CdZnTe2 [R3m] (under biaxial strain of -2% in the (0001) plane) was studied in bond-order (force field), where its average volume per atom equals 29.9 Å³/atom.

KMgI2Cl [P2_1/m] was studied in r2SCAN+rVV10, where its energy above the convex hull equals 62 meV/atom, its E_coh equals 3.04 eV per atom, its theoretical density equals 3.47 g cm⁻³ and its energy of formation including the spin-orbit interaction equals -1.640 eV per atom.

Within r2SCAN+rVV10, Tl4BiCl7 [C2/m] is found to have an average volume per atom of 30.4 Å³/atom.

Within r²SCAN, NiSn6Bi [C2/m] is found to have a nickel 3d density of states at the Fermi energy per eV per nickel atom of 0.33, a tin 5s density of states at the Fermi energy per eV per tin atom of 0.063, a tin 5p density of states at the Fermi energy per eV per tin atom of 0.38, a bismuth 6s density of states at the Fermi energy per eV per bismuth atom of 0.053 and a bismuth 6p density of states at the Fermi energy per eV per bismuth atom of 0.20.

Within r²SCAN, LiNbO3-type ZnTiO3 [R3c] (remark: without LO-TO splitting) is found to have a top zone-centre optical mode of 783 1/cm.

ScFePt2 [P4/mmm] was studied in r²SCAN, where its net magnetization equals 0.00 μB per atom.

Tl2NpSnS4 [P2/m] was studied in r2SCAN+rVV10, where its calculated smallest valence-to-conduction band separation at the same k-point equals 0.46 eV and its calculated fundamental gap including spin–orbit effects equals 0.14 eV.

Within PET-OMat-S (machine-learned potential), Ni5Al3 [Cmmm] (under biaxial strain of +1% in the (100) plane) is found to have a min. optical phonon freq. at Γ (imag. as negative) of 108.0 1/cm.